Computed values

Calculations on vacancy-ordered double perovskite Cs2TeBr6 (Fm-3m) with r2SCAN with spin-orbit coupling yield a spin splitting at the conduction edge in r2SCAN of 0.000 meV, a spin splitting at the valence edge in r2SCAN of 0.000 meV, a Rashba coefficient of the conduction edge in r2SCAN of 0.00 eV Å, a Rashba coefficient of the valence edge in r2SCAN of 0.00 eV Å and a valley splitting of the valence edge in r2SCAN of 0.000 meV.

Calculations on Li2CdSnTe4 (I-4) with r2SCAN with spin-orbit coupling yield a spin splitting at the conduction edge in r2SCAN of 7 meV, a Rashba coefficient of the conduction edge in r2SCAN of 0.26 eV Å, a share of the conduction edge's spins on one axis in r2SCAN of 83 %, an overall share of the conduction edge's spins on one axis in r2SCAN of 50 % and a valley splitting of the valence edge in r2SCAN of 0.000 meV.

With r2SCAN with spin-orbit coupling, we obtain for Li₂NaSb (Fm3̄m) a spin splitting at the conduction edge in r2SCAN of 0.000 meV, a spin splitting at the valence edge in r2SCAN of 0.000 meV, a split-off energy of the valence edge in r2SCAN of 0.616 eV, a linear coefficient of the conduction edge's spin splitting in r2SCAN of 0.00 eV Å and a linear coefficient of the valence edge's spin splitting in r2SCAN of 0.00 eV Å.

With r2SCAN with spin-orbit coupling, we obtain for OsLaNaH₆ (P3m1) a spin splitting at the conduction edge in r2SCAN of 11 meV, a spin splitting at the valence edge in r2SCAN of 1 meV and a valley splitting of the valence edge in r2SCAN of 1 meV.

With r2SCAN with spin-orbit coupling, we obtain for half-Heusler lithium zinc antimonide a spin splitting at the conduction edge in r2SCAN of 0.000 meV, a spin splitting at the valence edge in r2SCAN of 0.000 meV, a split-off energy of the valence edge in r2SCAN of 0.682 eV, a linear coefficient of the conduction edge's spin splitting in r2SCAN of 0.00 eV Å and a valley splitting of the valence edge in r2SCAN of 0.000 meV.

With r2SCAN with spin-orbit coupling, we obtain for PbInBSe4 (I-4) a spin splitting at the conduction edge in r2SCAN of 835 meV, a share of the valence edge's spins on one axis in r2SCAN of 75 %, a spin splitting at the valence edge in r2SCAN of 11 meV, a Rashba coefficient of the valence edge in r2SCAN of 0.26 eV Å and a valley splitting of the valence edge in r2SCAN of 0.000 meV.

With r2SCAN with spin-orbit coupling, we obtain for LaBaNaI₃Br₃ (P6̄) a spin splitting at the conduction edge in r2SCAN of 0.000 meV, a spin splitting at the valence edge in r2SCAN of 0.000 meV, a split-off energy of the valence edge in r2SCAN of 0.797 eV, a Rashba coefficient of the conduction edge in r2SCAN of 0.00 eV Å and a valley splitting of the valence edge in r2SCAN of 0.000 meV.

Calculations on Lu₂H₂OI₂ (P3m1) with r2SCAN with spin-orbit coupling yield a spin splitting at the conduction edge in r2SCAN of 0.000 meV, a spin splitting at the valence edge in r2SCAN of 44 meV, a Rashba coefficient of the conduction edge in r2SCAN of 0.01 eV Å and a valley splitting of the valence edge in r2SCAN of 0.000 meV.

With r2SCAN with spin-orbit coupling, we obtain for Cs2K4HgS3 (R3m) a spin splitting at the conduction edge in r2SCAN of 333 meV, a spin splitting at the valence edge in r2SCAN of 24 meV and a valley splitting of the valence edge in r2SCAN of 24 meV.